First-principles data

Calculations on a (11-20) surface slab of NiF3 (nickel trifluoride) (~10 Å thick, outermost F replaced by Cl) with HSE03 yield a theoretical energy band gap of 0.92 eV.
Calculations on monoclinic Na3TlCe2Se6 (C2/m) with r²SCAN+rVV10 yield a thallium 6s occupation number per atom of 1.4, a mean energy of the filled thallium 6s states measured from the Fermi level of -5.94 eV, a thallium 6p occupation number per atom of 1.4 and a cerium 5d occupation number per atom of 1.9.
With WC, we obtain for tetragonal Zr2TiAu (P4/mmm) (remark: without LO-TO splitting) an ω_max(Γ) of 254 1/cm.
Calculations on tetragonal Li2BaSiSe4 (I-42m) with r²SCAN+rVV10 yield a barium 5p occupation number per atom of 6.0, a barium 5p band centre (filled states only, valence band top at zero) of -12.29 eV, a silicon 3p occupation number per atom of 2.3, a selenium 4p occupation number per atom of 5.0 and a selenium 4p band centre (filled states only, valence band top at zero) of -1.92 eV.
With r²SCAN, we obtain for orthorhombic SrCaCu (Cmcm) a bulk modulus of 22 GPa.
With r²SCAN, we obtain for rhombohedral BaGeF6 (barium hexafluorogermanate) (R-3) a magnitude of the Ge quadrupole coupling constant of 5.41 MHz, a frequency of the uppermost Ge NQR line of 0.902 MHz, an electric field gradient Vzz at F of 13.4 ×10²¹ V/m² and an EFG asymmetry (F) of 0.26.
With r²SCAN+rVV10, we obtain for monoclinic SrCaRu (C2/m) an average QTAIM charge of Sr of 1.11 e, an average QTAIM charge of Ca of 0.57 e and an average QTAIM charge of Ru of -1.69 e.
With r²SCAN+rVV10, we obtain for Fm-3m Al(111) on P6_3/mmc MoS2(0001) a closest atomic contact across the interface of 2.80 Å and a potential step due to the interface dipole of -0.671 eV.